{"compound": "tetragonal tungsten triselenide", "space_group": "P4/nmm, no. 129", "method": "MS2", "unit-cell volume [Å³]": 280.7, "number of atoms in the cell": 8, "volume per atom [Å³]": 35.09}
{"compound": "monoclinic AlAs3GaIn4N3", "space_group": "Cm, no. 8", "method": "GGA-PBEsol", "unit-cell volume (24 atoms) [Å³]": 464.7, "volume per atom [Å³]": 19.36}
{"compound": "Hf2ZrIrN", "space_group": "Cmcm", "method": "PET-OMat-S (machine-learned potential)", "unit cell volume (20 atoms) [Å³]": 332.6, "volume per atom [Å³]": 16.63}
{"compound": "tetragonal CdPd2Pt5", "space_group": "I4/mmm, no. 139", "method": "r²SCAN", "conventional cell volume (Z = 2) [Å³]": 248.7, "volume per atom [Å³]": 15.55}
{"compound": "Zr2Ge", "space_group": "P4/nmm", "method": "r2SCAN+rVV10", "conventional cell volume [Å³]": 119.9, "number of atoms in the cell": 6}
{"compound": "trigonal Ca6N", "space_group": "P-3m1, no. 164", "method": "r2SCAN+rVV10", "unit cell volume [Å³]": 234.4, "number of formula units Z": 1}
{"compound": "trigonal Cd3SeTe2", "space_group": "P-3m1, no. 164", "method": "GGA-PBEsol", "cell volume (6 atoms) [Å³]": 152.2}
{"compound": "copper", "method": "SCAN", "unit cell volume [Å³]": 45.61, "number of atoms in the cell": 4}
{"compound": "monoclinic Nb3Ta2W", "space_group": "Cm, no. 8", "method": "PET-MAD-S 1.6 (machine-learned potential)", "cell volume [Å³]": 213.5, "number of formula units Z": 2, "volume per atom [Å³]": 17.80}
{"compound": "tetragonal AsCl2MnNa3", "space_group": "P4/nmm, no. 129", "method": "GGA-PBE", "unit cell volume [Å³]": 310.2, "number of formula units Z": 2}
{"compound": "monoclinic MoSe4W", "space_group": "C2/m, no. 12", "method": "PBE+D3(BJ)", "volume of the conventional unit cell [Å³]": 475.4, "number of formula units Z": 4}
{"compound": "cubic zinc chromite", "space_group": "Fd-3m, no. 227", "method": "vdW-DF-cx", "unit-cell volume (Z = 8) [Å³]": 570.6}
{"compound": "cubic calcium selenide", "space_group": "Fm-3m, no. 225", "method": "GGA-PBEsol", "unit cell volume [Å³]": 203.2, "number of atoms in the cell": 8}
{"compound": "trigonal Ba6CuNi", "space_group": "P-31c, no. 163", "method": "LDA", "volume of the unit cell [Å³]": 687.9, "number of formula units Z": 2}
{"compound": "Li2Gd3Mg13Ru2", "space_group": "Pmmm", "method": "r²SCAN", "conventional cell volume [Å³]": 438.2, "number of atoms in the cell": 20}
{"compound": "RuCu", "space_group": "P-6m2", "method": "GGA-PBEsol", "conventional cell volume [Å³]": 25.26, "number of atoms in the cell": 2, "volume per atom [Å³]": 12.63}
{"compound": "hexagonal C2SiZr", "space_group": "P6_3mc, no. 186", "method": "GGA-PBEsol", "unit cell volume [Å³]": 104.9, "number of atoms in the cell": 8}
{"compound": "monoclinic AgS4Y6", "space_group": "C2/m, no. 12", "method": "r²SCAN", "cell volume [Å³]": 515.7, "number of atoms in the cell": 22}
{"compound": "rhombohedral AlAsClCu", "space_group": "R3m, no. 160", "method": "vdW-DF-cx", "cell volume (hexagonal axes, 12 atoms) [Å³]": 263.8}
{"compound": "trigonal Pt2Si3", "space_group": "P-3m1, no. 164", "method": "r²SCAN", "conventional cell volume (Z = 1) [Å³]": 80.41}
{"compound": "Sr2TiMnO6", "space_group": "Fm-3m", "method": "MACE-MPA-0 (machine-learned potential)", "unit cell volume [Å³]": 474.4, "number of formula units Z": 4, "volume per atom [Å³]": 11.86}
{"compound": "tetragonal CoGaGe2Mg2", "space_group": "P-4m2, no. 115", "method": "r²SCAN", "unit cell volume [Å³]": 98.22, "number of atoms in the cell": 6}
{"compound": "trigonal GaGeSe", "space_group": "P-3m1, no. 164", "method": "r2SCAN+D4", "unit cell volume [Å³]": 144.7, "number of atoms in the cell": 6}
{"compound": "tetragonal AgCoRu", "space_group": "I4mm, no. 107", "method": "GGA-PBEsol", "unit cell volume (6 atoms) [Å³]": 80.37}
{"compound": "Ti2Co3Al", "space_group": "P4/mmm", "method": "PET-OMat-S (machine-learned potential)", "unit cell volume [Å³]": 76.53, "number of formula units Z": 1}
{"compound": "Be3ZnTe4", "space_group": "P-43m", "method": "SevenNet-0+D3(BJ) (machine-learned potential)", "volume of the conventional unit cell [Å³]": 185.3, "number of atoms in the cell": 8}
{"compound": "3R-zinc indium sulfide", "method": "r²SCAN", "unit cell volume (hexagonal axes, 21 atoms) [Å³]": 487.2}
{"compound": "tetragonal CdF6Ni2", "space_group": "P4_2/mnm, no. 136", "method": "r2SCAN+U", "cell volume V (18 atoms) [Å³]": 223.4}
{"compound": "monoclinic P2S6Sn", "space_group": "C2, no. 5", "method": "r2SCAN+rVV10", "volume of the conventional unit cell (18 atoms) [Å³]": 435.1}
{"compound": "1T-hafnium diselenide", "method": "LDA", "volume of the conventional unit cell (3 atoms) [Å³]": 69.49}
{"compound": "Mo5Mn6Si8", "space_group": "Pnma", "method": "r²SCAN", "cell volume (76 atoms) [Å³]": 988.8, "volume per atom [Å³]": 13.01}
{"compound": "orthorhombic CaNi6Sn6", "space_group": "Immm, no. 71", "method": "r²SCAN", "volume of the conventional unit cell (26 atoms) [Å³]": 430.3, "volume per atom [Å³]": 16.55}